DFT results

C₇H₆BrN₃O (P1̄) by r2SCAN+rVV10 → elastic constant C11 21.3 GPa, elastic constant C12 13.3 GPa, elastic constant C13 15.3 GPa, elastic constant C22 41.2 GPa, elastic constant C23 10.0 GPa, elastic constant C33 23.9 GPa
CrO₈P₂Ti (P1) by r2SCAN+U → elastic constant C44 65.5 GPa, elastic constant C55 60.6 GPa, elastic constant C66 60.3 GPa, elastic constant C14 -1.1 GPa, elastic constant C15 8.4 GPa, elastic constant C16 -3.9 GPa
Hf2CoSi2 (C2/m) by DFT-r2SCAN → elastic constant C46 0.4 GPa
Ba2ZnRhO6 (Fm-3m) by DFT-r2SCAN → elastic constant C11 197 GPa, elastic constant C12 107 GPa, elastic constant C44 82.3 GPa
Mg₃N₄W (Pmn2₁) by DFT-r2SCAN → elastic constant C44 68.7 GPa, elastic constant C55 73.5 GPa, elastic constant C66 60.7 GPa
La2FeSn4 (Amm2) by DFT-r2SCAN → elastic constant C44 33.8 GPa, elastic constant C55 34.3 GPa, elastic constant C66 38.4 GPa
RhIrZnSi (F-43m) by DFT-r2SCAN → elastic constant C11 310 GPa, elastic constant C12 222 GPa, elastic constant C44 78.4 GPa
Sr3IrZn3 (C2/m) by DFT-r2SCAN → elastic constant C46 1.3 GPa
K₂Pt(NO₂)₄Br₂ (potassium dibromotetranitroplatinate(IV)) (P2₁/c) by DFT-r2SCAN → elastic constant C44 11.9 GPa, elastic constant C55 12.3 GPa, elastic constant C66 7.0 GPa, elastic constant C15 1.8 GPa, elastic constant C25 0.2 GPa, elastic constant C35 2.4 GPa
Ru₃W (Pmm2) by DFT-r2SCAN → elastic constant C11 547 GPa, elastic constant C12 202 GPa, elastic constant C13 220 GPa, elastic constant C22 635 GPa, elastic constant C23 193 GPa, elastic constant C33 569 GPa
ScTaO₄ (scandium tantalate) (C2/c) by DFT-r2SCAN → elastic constant C11 349 GPa, elastic constant C12 98.3 GPa, elastic constant C13 201 GPa, elastic constant C22 226 GPa, elastic constant C23 82.8 GPa, elastic constant C33 306 GPa
Ag₂F₈ScSr (P1̄) by DFT-r2SCAN → elastic constant C24 3.3 GPa, elastic constant C25 1.0 GPa, elastic constant C26 -5.9 GPa, elastic constant C34 12.7 GPa, elastic constant C35 -3.4 GPa, elastic constant C36 -7.0 GPa